Computed values

compound	space group	system	method	remark	result
V2Ta3B6	Cmmm, orthorhombic	-	DFT-r2SCAN	-	DOS at E_F 0.28 per eV per atom
VAl2Sr3O9	P-3m1, trigonal	-	DFT-r2SCAN	-	modulus of rigidity 111 GPa; Young's modulus 277 GPa; ν 0.25; crystal density 5.17 g/cm³; bulk modulus B 181 GPa; universal anisotropy index A^U 0.21
ScLi2RbSb2	P-3m1, trigonal	-	r2SCAN+rVV10	-	per-atom electron population of the occupied Rb(4p) states 6.0; occupied Rb 4p band center relative to the valence band maximum -12.11 eV; per-atom electron population of the occupied Sc(3d) states 1.7; occupied Sc 3d band center relative to the valence band maximum -2.01 eV; per-atom electron population of the occupied Sb(5s) states 1.6; occupied Sb 5s band center relative to the valence band maximum -8.98 eV
tetragonal barium titanate	-	-	rev-vdW-DF2	-	reciprocal of the direction-averaged inverse hole effective mass 1.166 m₀
MgIrCu2	P4/mmm, tetragonal	-	PET-OMAD-S (machine-learned potential)	-	lowest zone-center optical phonon frequency (negative if imaginary) 148.6 1/cm
Sr2HTeF	I-4m2	-	DFT-HSE06	-	computed energy gap 2.7 eV
PrAsSe(101) slab	P4/nmm, tetragonal	Se termination above As	DFT-r2SCAN	-	average surface stress (f_xx + f_yy)/2 (positive in tension) 1.7 N/m
CrCuSr2O3S	P4/nmm, tetragonal	-	DFT-r2SCAN	-	root-mean-square displacement of Sr along one axis at 0 K 0.039 Å; root-mean-square displacement of Cu along one axis at 0 K 0.056 Å; root-mean-square displacement of Cr along one axis at 0 K 0.037 Å; root-mean-square displacement of O along one axis at 0 K 0.058 Å; root-mean-square displacement of S along one axis at 0 K 0.051 Å
WMoO2S2	Pmc21	temperature: 300	r2SCAN+rVV10	-	c-axis phonon thermal conductivity κ_ph at room temperature (Boltzmann transport equation, r²SCAN meta-GGA) 4.69 W/(m K)
copper magnesium tin selenide	I-4, tetragonal	Se vacancy (V_{Se}), defect formation energy minimized over growth conditions	r2SCAN with HSE06 band edges	further charges may be stable	defect formation energy with E_F halfway between the VBM and CBM 1.44 eV
SrLa3Rh	P63/mmc	-	DFT-r2SCAN	-	volume per atom 38 Å^3/atom
BAsO3	P-1, triclinic	-	r2SCAN+rVV10	-	energy above hull (E_hull) 59 meV/atom; cohesive energy (E_coh) 5.46 eV/atom; crystal density 3.60 g/cm³
Al4GaAs4Sb(100) slab	I-4m2, tetragonal	t_film = 6.1 Å	DFT-r2SCAN	-	E_surf 0.8 J m⁻²
MnP-type platinum monogermanide	-	wavelength: 1064, thickness: 10	DFT-r2SCAN	-	smallest principal plasma frequency ħω_p 4.28 eV; ratio of the second-largest to the largest principal plasma energy 0.88; reflectance at 1064 nm 55 %; plasmonic quality factor −ε_1/ε_2 at 1064 nm 0.14; L* value 76; CIE a* -1
Al2AgKBr8	P-3, trigonal	-	r2SCAN+rVV10	-	volume per atom 31 Å^3/atom
LaAuGa	P-6m2	-	DFT-r2SCAN	-	imaginary dielectric function ε_2 (interband only) at 0.5 eV 42; imaginary dielectric function ε_2 (interband only) at 0.75 eV 51; imaginary dielectric function ε_2 (interband only) at 1 eV 39; imaginary dielectric function ε_2 (interband only) at 1.25 eV 23; imaginary dielectric function ε_2 (interband only) at 1.5 eV 23; imaginary dielectric function ε_2 (interband only) at 2 eV 16
C13H18O2	P-1, triclinic	-	r2SCAN+rVV10	-	per-atom electron population of the occupied C(2p) states 2.9; occupied C 2p band center relative to the valence band maximum -4.07 eV; per-atom electron population of the occupied H(1s) states 0.7; occupied H 1s band center relative to the valence band maximum -4.48 eV; per-atom electron population of the occupied O(2p) states 4.5; occupied O 2p band center relative to the valence band maximum -3.29 eV
TiBeRbS3	Cmcm, orthorhombic	-	DFT-HSE06	-	computed minimum direct band gap 1.59 eV
In4Pd2Y5	Pbam, orthorhombic	-	DFT-r2SCAN	-	bare plasma frequency ω_pl 2.81 eV; rms electron group velocity at E_F 3.50 ×10⁵ m/s; product of resistivity and mean free path 24.2 ×10⁻¹⁶ Ω m²; minimum plasma frequency 1.75 eV; maximum plasma energy ħω_p 3.91 eV; ρ_0λ along the best axis 14.8 ×10⁻¹⁶ Ω m²
In3Ru2Ce3	C2/m, monoclinic	-	DFT-r2SCAN	-	volume per atom 25 Å^3/atom
TiPu2Na2Se6	C2/m, monoclinic	-	DFT-HSE06	-	computed energy gap 0.8 eV
BiMg2O2(PO4)	Pnma	-	DFT-r2SCAN	-	ratio of bulk to shear moduli (K/G) 1.91; v_l 5.68 km/s; transverse acoustic velocity 3.15 km/s; average elastic wave velocity v_m 3.51 km/s; θ_Debye 453 K; minimum phonon thermal conductivity 1.3 W/(m K)
CuRuHfSi2	I-4m2, tetragonal	+2.25% (001) biaxial strain, out-of-plane dimension fixed	DFT-r2SCAN	-	lowest zone-center optical phonon frequency (negative if imaginary) 99.69 1/cm
RhCaBN	P4/nmm, tetragonal	-	DFT-r2SCAN	-	B_0 149 GPa